| formula | symmetry | method | result |
|---|---|---|---|
| Ni-Sn compound NiSn2 | Fm-3m, no. 225 | MACE-MPA-0 (machine-learned potential) | volume of the unit cell 251.6 Å³; number of formula units Z 4 |
| Hg2Cd2Se3S | Pm, no. 6 | HSE06 hybrid DFT | cell volume V 227.0 Å³; number of formula units Z 1 |